First-principles data

Calculations on KPdUSe3 (Cmcm, no. 63) with r2SCAN+rVV10 yield an electron mass (along a) of 1.3 m_e, an electron mass (along c) of 6.3 m_e and an electron mass (along b) of 17 m_e. With DFT (r2SCAN), we obtain for CuBeF5 (C2/c, no. 15) an electron mass (at 2° from [101]) of 2.9 m_e, an electron mass (along [10−1]) of 36 m_e and an electron mass (along b) of 43 m_e. Calculations on Co(NH3)2Cl2 (C2/m, no. 12) with r2SCAN+U+rVV10 yield an electron mass (along b) of 25 m_e. Calculations on Na3BaSr2Sb2As (Amm2, no. 38) with r2SCAN+rVV10 yield an electron mass (along a) of 0.20 m_e, an electron mass (along c) of 0.69 m_e and an electron mass (along b) of 0.87 m_e. Calculations on Ba2Cu3F10 (C2/m, no. 12) with DFT (r2SCAN) yield an electron mass (along b) of 18 m_e. Calculations on RbTa(PO4)2 (C2/m) with DFT (r2SCAN) yield an electron mass (along b) of 0.68 m_e, an electron mass (along a) of 2.8 m_e and an electron mass (normal to the ab plane) of 20 m_e. With r2SCAN+rVV10, we obtain for HfGeS3 (Pnma, no. 62) an electron mass (along b) of 0.23 m_e, an electron mass (along c) of 3.8 m_e and an electron mass (along a) of 6.0 m_e. With DFT (r2SCAN), we obtain for ordered AgIn0.5Ga0.5O2 (P-3m1, no. 164) an electron mass (in the ab plane) of 0.39 m_e and an electron mass (along c) of 0.26 m_e.